We ran r²SCAN on Mg2Pt9Cu in P4/mmm and found that its electronic DOS at the Fermi energy is 0.85 per eV per atom. We ran r²SCAN on Ta2Ni7 in C2/m and found that its electronic DOS at the Fermi energy is 0.61 per eV per atom. When SrY3 in P-6m2 is calculated with r²SCAN, the electronic DOS at the Fermi energy is 0.82 per eV per atom. We ran r²SCAN on MgRh2Ge2 in I4/mmm and found that its electronic DOS at the Fermi energy is 0.34 per eV per atom. When Sc12In3Sn in P4/mmm is calculated with r²SCAN, the electronic DOS at the Fermi energy is 0.69 per eV per atom. When Ba2Pd5Ga4 in Fmmm is calculated with r²SCAN, the electronic DOS at the Fermi energy is 0.51 per eV per atom. When Fe5Co3 in P4/mmm is calculated with r²SCAN, the electronic DOS at the Fermi energy is 0.28 per eV per atom. When ZrWFe4 in F-43m is calculated with r²SCAN, the electronic DOS at the Fermi energy is 0.94 per eV per atom. We ran r²SCAN on YAu2Al in P6_3/mmc and found that its electronic DOS at the Fermi energy is 0.47 per eV per atom. We ran r²SCAN on Mg3Pt3Ga2 in P6_3/mcm and found that its electronic DOS at the Fermi energy is 0.29 per eV per atom. We ran r²SCAN on Chevrel-phase EuMo6Se8 and found that its electronic DOS at the Fermi energy is 0.64 per eV per atom. We ran r²SCAN on Ti2RhGe2 in P4/mbm and found that its electronic DOS at the Fermi energy is 0.52 per eV per atom.